Simulation summary

r²SCAN+rVV10 predicts that FrRb₂PtO₂ (space group Pnnm, no. 58) has a distance to the next valence band of its spin of 0.00 eV.